{"compound": "Sc3Ni2Si4", "space_group": "#62", "method": "DFT-r2SCAN", "elastic tensor component C11 [GPa]": 232, "elastic tensor component C12 [GPa]": 80.6, "elastic tensor component C13 [GPa]": 80.6, "elastic tensor component C22 [GPa]": 240, "elastic tensor component C23 [GPa]": 90.5, "elastic tensor component C33 [GPa]": 190}
{"compound": "Ca2Ir2GaAl3", "space_group": "#8", "method": "DFT-r2SCAN", "elastic tensor component C44 [GPa]": 69.9, "elastic tensor component C55 [GPa]": 35.8, "elastic tensor component C66 [GPa]": 30.2, "elastic tensor component C15 [GPa]": -0.5, "elastic tensor component C25 [GPa]": 2.9, "elastic tensor component C35 [GPa]": 0.2}
{"compound": "ScIr5Ga4", "space_group": "#123", "method": "DFT-r2SCAN", "elastic tensor component C11 [GPa]": 378, "elastic tensor component C12 [GPa]": 126, "elastic tensor component C13 [GPa]": 181, "elastic tensor component C33 [GPa]": 320, "elastic tensor component C44 [GPa]": 81.5, "elastic tensor component C66 [GPa]": 87.8}
{"compound": "SiP4H8", "space_group": "#14", "method": "r²SCAN+rVV10", "elastic tensor component C44 [GPa]": 5.5, "elastic tensor component C55 [GPa]": 4.9, "elastic tensor component C66 [GPa]": 3.9, "elastic tensor component C15 [GPa]": -0.9, "elastic tensor component C25 [GPa]": -0.1, "elastic tensor component C35 [GPa]": -0.9}
{"compound": "Ba2Fe2Ti4O13", "space_group": "#12", "method": "r²SCAN+U", "elastic tensor component C46 [GPa]": 9.9}
{"compound": "Sr2Sn3O8", "space_group": "#186", "method": "DFT-r2SCAN", "elastic tensor component C11 [GPa]": 183, "elastic tensor component C12 [GPa]": 96.2, "elastic tensor component C13 [GPa]": 73.3, "elastic tensor component C33 [GPa]": 134, "elastic tensor component C44 [GPa]": 17.4}
{"compound": "Cu7ZnAl4", "space_group": "#2", "method": "DFT-r2SCAN", "elastic tensor component C11 [GPa]": 286, "elastic tensor component C12 [GPa]": 50.0, "elastic tensor component C13 [GPa]": 83.9, "elastic tensor component C22 [GPa]": 268, "elastic tensor component C23 [GPa]": 95.4, "elastic tensor component C33 [GPa]": 229}
{"compound": "C4H14Br4N2Pb", "space_group": "#2", "method": "r²SCAN+rVV10", "elastic tensor component C44 [GPa]": 9.1, "elastic tensor component C55 [GPa]": 5.5, "elastic tensor component C66 [GPa]": 9.8, "elastic tensor component C14 [GPa]": 2.6, "elastic tensor component C15 [GPa]": 1.0, "elastic tensor component C16 [GPa]": 0.0}
{"compound": "Al2GeS", "space_group": "#122", "method": "DFT-r2SCAN", "elastic tensor component C11 [GPa]": 99.5, "elastic tensor component C12 [GPa]": 56.4, "elastic tensor component C13 [GPa]": 50.3, "elastic tensor component C33 [GPa]": 109, "elastic tensor component C44 [GPa]": 49.1, "elastic tensor component C66 [GPa]": 54.1}
{"compound": "Cr2ZrSe4", "space_group": "#12", "method": "DFT-r2SCAN", "elastic tensor component C46 [GPa]": 7.7}
{"compound": "Sr2Al(CO3)F5", "space_group": "#14", "method": "DFT-r2SCAN", "elastic tensor component C46 [GPa]": 2.1}
{"compound": "HfTiCo2Ir2Al2", "space_group": "#115", "method": "DFT-r2SCAN", "elastic tensor component C11 [GPa]": 351, "elastic tensor component C12 [GPa]": 98.5, "elastic tensor component C13 [GPa]": 156, "elastic tensor component C33 [GPa]": 296, "elastic tensor component C44 [GPa]": 126, "elastic tensor component C66 [GPa]": 73.7}
{"compound": "La4N2Se3", "space_group": "#15", "method": "r²SCAN+rVV10", "elastic tensor component C44 [GPa]": 29.7, "elastic tensor component C55 [GPa]": 35.2, "elastic tensor component C66 [GPa]": 33.9, "elastic tensor component C15 [GPa]": -3.3, "elastic tensor component C25 [GPa]": 8.7, "elastic tensor component C35 [GPa]": 12.7}
{"compound": "Ba2PdP3", "space_group": "#14", "method": "r²SCAN+rVV10", "elastic tensor component C46 [GPa]": -3.6}
{"compound": "LaPt6B2", "space_group": "P6/mmm", "method": "DFT-r2SCAN", "elastic tensor component C11 [GPa]": 275, "elastic tensor component C12 [GPa]": 152, "elastic tensor component C13 [GPa]": 106, "elastic tensor component C33 [GPa]": 374, "elastic tensor component C44 [GPa]": 23.2}
{"compound": "NaAs", "space_group": "#14", "method": "DFT-r2SCAN", "elastic tensor component C11 [GPa]": 49.1, "elastic tensor component C12 [GPa]": 18.9, "elastic tensor component C13 [GPa]": 16.5, "elastic tensor component C22 [GPa]": 55.3, "elastic tensor component C23 [GPa]": 16.5, "elastic tensor component C33 [GPa]": 48.4}
{"compound": "FeRh5Zn2", "space_group": "#139", "method": "DFT-r2SCAN", "elastic tensor component C11 [GPa]": 314, "elastic tensor component C12 [GPa]": 154, "elastic tensor component C13 [GPa]": 185, "elastic tensor component C33 [GPa]": 265, "elastic tensor component C44 [GPa]": 136, "elastic tensor component C66 [GPa]": 122}
{"compound": "Sc3ZrP3", "space_group": "#198", "method": "DFT-r2SCAN", "elastic tensor component C11 [GPa]": 226, "elastic tensor component C12 [GPa]": 59.6, "elastic tensor component C44 [GPa]": 48.9}
{"compound": "ZrNiPdZn", "space_group": "#216", "method": "DFT-r2SCAN", "elastic tensor component C11 [GPa]": 180, "elastic tensor component C12 [GPa]": 145, "elastic tensor component C44 [GPa]": 40.9}
{"compound": "ScMgGa", "space_group": "#194", "method": "DFT-r2SCAN", "elastic tensor component C11 [GPa]": 137, "elastic tensor component C12 [GPa]": 43.8, "elastic tensor component C13 [GPa]": 38.0, "elastic tensor component C33 [GPa]": 115, "elastic tensor component C44 [GPa]": 60.2}
{"compound": "Sr2Au2Zn3", "space_group": "#12", "method": "DFT-r2SCAN", "elastic tensor component C46 [GPa]": 2.6}
{"compound": "La2Co2SnGeC", "space_group": "#8", "method": "DFT-r2SCAN", "elastic tensor component C46 [GPa]": 20.4}
{"compound": "CuFe(PO4)2", "space_group": "#146", "method": "r²SCAN+U", "elastic tensor component C11 [GPa]": 230, "elastic tensor component C12 [GPa]": 113, "elastic tensor component C13 [GPa]": 83.5, "elastic tensor component C33 [GPa]": 188, "elastic tensor component C44 [GPa]": 30.5, "elastic tensor component C14 [GPa]": 3.7}
{"compound": "MgFeRuP2", "space_group": "#119", "method": "DFT-r2SCAN", "elastic tensor component C11 [GPa]": 273, "elastic tensor component C12 [GPa]": 112, "elastic tensor component C13 [GPa]": 76.8, "elastic tensor component C33 [GPa]": 235, "elastic tensor component C44 [GPa]": 52.6, "elastic tensor component C66 [GPa]": 82.8}